Calculated properties

crystal; symmetry; case; method; result
hexagonal ZnMoN2; No. 186; -; r2SCAN; "nearest-neighbour bond length d(Zn–N) 1.88 angstrom; nearest-neighbour bond length d(Mo–N) 2.07 angstrom"
tetragonal Cr3N2; No. 139; -; r2SCAN; "lightness in the CIE L*a*b* color space 75; a* value -1; CIE b* 3; chroma in the CIE L*a*b* colour space 3"
tetragonal MgGaRhO4; No. 91; -; r2SCAN; "conduction-band density-of-states effective mass 1.2 m_e; conduction band effective density of states N_c at room temperature 3.4e+19 cm^-3; energy separation to the next conduction band 0.00 eV; effective mass of a hole (m*_h) 2.4 m_e; m_h* (DOS) 2.3 m_e; effective density of states in the valence band at room temperature 8.8e+19 cm^-3"
rhombohedral RbTl2UCl6; No. 146; -; HSE06; theoretical band gap 2.8 eV
tetragonal Zn4O3S; No. 121; uniaxially strained by -0.8% along [110]; PBEsol; mean atomic volume 13 Å³ per atom
trigonal RbNaCeBr6; No. 163; -; r²SCAN+rVV10; "magnitude of e²qQ/h at the Br site 63.9 MHz; highest ν_NQR(Br) 32.3 MHz"
ilmenite-type ZnGeO3; -; -; r²SCAN+U; theoretical smallest direct band-gap energy E_g,dir 3.36 eV
Cu2Mg11O13; C2/m; -; r2SCAN; "K/G 1.38; longitudinal sound velocity 8.77 km s⁻¹; sound velocity v_T (shear mode) 5.32 km s⁻¹; v_m 5.88 km s⁻¹; Debye temp. 831 K; glass limit of κ_lat 2.4 W m⁻¹ K⁻¹"
ZrNb2Al5; I4/mmm; -; r2SCAN; "absorption cross section per unit volume of a small sphere in water from 400 to 700 nm 11 μm²/μm³; absorption cross section per unit volume of a small sphere in water from 700 to 1350 nm 5.2 μm²/μm³"
tetragonal Zr2NbIn; No. 123; -; r2SCAN; "V_zz at the Zr nucleus 3.17 ×10²¹ V/m²; EFG asymmetry (Zr) 0.99; magnitude of e²qQ/h at the Zr site 13.5 MHz; highest ν_NQR(Zr) 3.57 MHz; V_zz at the Nb nucleus -2.96 ×10²¹ V/m²; EFG asymmetry (Nb) 0.14"
Cd3ZnTe4; P-43m; -; r²SCAN+rVV10 and r²SCAN; "electron Fröhlich coupling constant 0.284; polaron binding energy for electrons 6.1 meV; polaron effective mass m*_p (electron) 0.10 m_e; hole polaron coupling constant (Froehlich alpha) 0.694; hole-polaron binding energy E_b 15 meV; m_pol (holes) 0.72 m_e"
monoclinic FeTi4(PO4)6; No. 5; -; r²SCAN+U; "3d-projected electron count per Fe site in the occupied bands 6.1; occupied Fe 3d band center relative to the valence band maximum -3.31 eV; 3d-projected electron count per Ti site in the occupied bands 1.9; occupied Ti 3d band center relative to the valence band maximum -4.82 eV; 3p-projected electron count per P site in the occupied bands 1.0; occupied P 3p band center relative to the valence band maximum -6.09 eV"
orthorhombic Hf2Pd3; No. 63; -; r2SCAN; "⟨V_Bader⟩(Hf) 13.4 Å3; ⟨V_Bader⟩(Pd) 20.0 Å3"
CdZn2S2Se; C222; +1.5% biaxial strain in the (001) plane, other dimensions held; HSE06; "mean nearest-neighbour distance 2.460 angstrom; shortest center-to-vertex distance in the Cd coordination polyhedron 2.595 angstrom; maximum first-shell Cd–neighbour separation r_max 2.595 angstrom"
tetragonal MgSnSb2; No. 122; niobium substitutional on tin (NbSn); HSE06; "(+/0) level relative to the valence band maximum 0.12 eV; (+/0) level's depth below the conduction band minimum 0.90 eV; (0/−) level relative to the valence band maximum 0.73 eV; (0/−) level's depth below the conduction band minimum 0.29 eV"
ZrPdSi; P-6m2; -; vdW-DF3-opt1; density of states within about 0.4 eV of the Fermi energy 0.449 states/eV per atom
orthorhombic KMnO4; No. 62; -; r²SCAN+U+rVV10; net spin moment 0.0 μB/atom
monoclinic Ba2Bi2O5; No. 14; vacancy on the bismuth sublattice (VBi); r²SCAN with HSE06 band edges; "(0/−) level relative to the valence band maximum 1.08 eV; (0/−) level's depth below the conduction band minimum 1.85 eV; (2−/3−) level relative to the valence band maximum 1.53 eV; (2−/3−) level's depth below the conduction band minimum 1.41 eV"
monoclinic Cu(HSeO3)2·2H2O; No. 14; -; r²SCAN+rVV10; ΔE_f -1.0 eV atom⁻¹
orthorhombic CoNiPd; No. 44; -; PBEsol; lowest optical-branch frequency at the BZ center (negative for an imaginary mode) 155.5 cm^-1
triclinic CaPS4; No. 2; -; r²SCAN+rVV10; "electron mass 21° off the [011] direction 1.0 m_e; electron mass 9° off the [110] direction 2.0 m_e; electron mass 13° off the [1−11] direction 9.1 m_e"
trigonal Cd2HgTe3; No. 156; -; PET-OMAD-S (machine-learned potential); "average lattice thermal conductivity at room temperature 1.441 W m⁻¹ K⁻¹; lattice thermal conductivity κ_⊥ (normal to c) at room temperature 1.572 W m⁻¹ K⁻¹; κ_L,c(300 K) 1.179 W m⁻¹ K⁻¹; κ_l,avg (300 K, no isotope scattering) 1.449 W m⁻¹ K⁻¹"
orthorhombic FeCuNi5; No. 44; -; EAM (force field); "VRH shear modulus G 73.76 GPa; Hill Young's modulus E_H 191.4 GPa; Poisson's ratio (Voigt–Reuss–Hill average) 0.297; v_L (polycrystal) 5.393 km s⁻¹; transverse acoustic velocity v_T in polycrystalline form 2.896 km s⁻¹; elastic Debye temperature θ_D 431.1 K"
orthorhombic Nb5Ge(110); No. 65; -; r2SCAN; work function φ 4.3 eV
cubic ZrTa3N6(110); No. 206; -; r2SCAN; E_surf 1.5 J/m^2
orthorhombic FeB2; No. 62; -; r2SCAN; "shear modulus 255 GPa; Young's modulus 608 GPa"
tetragonal BaPt2Zn4; No. 136; -; r2SCAN; "5p-projected electron count per Ba site in the occupied bands 6.0; barium 5p band centre (filled states only, Fermi level at zero) -13.39 eV; 5d-projected electron count per Pt site in the occupied bands 9.4; platinum 5d band centre (filled states only, Fermi level at zero) -3.20 eV; 3d-projected electron count per Zn site in the occupied bands 10; zinc 3d band centre (filled states only, Fermi level at zero) -7.45 eV"
monoclinic KLaSiSe4; No. 4; -; r²SCAN+rVV10 and r²SCAN; "stiffness coefficient c44 10.8 GPa; stiffness coefficient c55 13.8 GPa; stiffness coefficient c66 12.9 GPa; stiffness coefficient c15 -9.4 GPa; stiffness coefficient c25 1.0 GPa; stiffness coefficient c35 1.8 GPa"
cubic Ba3SiO5; No. 215; -; GW (G0W0 from r²SCAN); theoretical band gap 5.0 eV
Mg2Ga2Te2S3; P-3m1; -; r²SCAN and r²SCAN+rVV10; "electronic dielectric constant 6.48; ionic permittivity 5.71; RI 2.55; birefringence 0.186; R (below E_g) 0.190; clamped-ion polarisability 33.2 Å³ per formula unit"
tetragonal Ta2NbNi; No. 123; -; r2SCAN; lowest optical-branch frequency at the BZ center (negative for an imaginary mode) 92.07 cm^-1
barite-type BaCrO4; -; -; HSE06+D3; "shear modulus (isotropic average) 14.5 GPa; effective isotropic Young modulus Y 40.0 GPa; Poisson's ratio (polycrystalline average) 0.380; single-crystal elastic constant C11 94.3 GPa; single-crystal elastic constant C12 49.2 GPa; single-crystal elastic constant C13 40.0 GPa"